Simulation summary

We ran rev-vdW-DF2 on TaMoSe in P4/nmm and found that its density is 10.76 g/cm³, its energy above competing phases is 151 meV/atom and its states at Fermi level is 0.61 per eV per atom.
When (TeOCl2)(Br2) in P1 is calculated with DFT-r2SCAN, the density is 3.28 g/cm³, the energy above competing phases is 101 meV/atom and the cohesive energy is 2.19 eV/atom.